DFT results

C8H8OSe2 (space group P-1, no. 2), at 1 GPa
functional: DD-r²SCANH
theoretical Eg: 3.37 eV

CuRuF6 (space group P-1, no. 2)
functional: r2SCAN
elastic tensor component C24: 5.9 GPa
elastic tensor component C25: 0.4 GPa
elastic tensor component C26: 3.2 GPa
elastic tensor component C34: -16.0 GPa
elastic tensor component C35: -7.3 GPa
elastic tensor component C36: 5.0 GPa

Si3N4 (space group P63/m, no. 176), hafnium hopping between interstitial positions, β-phase, q = +2, unpaired electrons: 2
functional: HSE06
migration barrier Em in the [0 0 1] direction: 0.68 eV

La3AlTe6 (space group Cmc21)
functional: r²SCAN+rVV10 shifted to the HSE06 gap
theoretical energy difference ΔE (absorption onset minus band gap): 0.21 eV
energy at which direct absorption first reaches 10 per micrometre: 2.71 eV
absorption coefficient at 589 nm from direct transitions: 3.7 per μm
η_max of an ideal 0.5 μm thick solar cell (direct transitions only): 20.9 %